Compound & Space group & Method & Site-resolved magnetic moment (Os) [μ_B] \\
\hline
Cs₂RbOsO₄ & C2, #5 & r2SCAN & 0.33 \\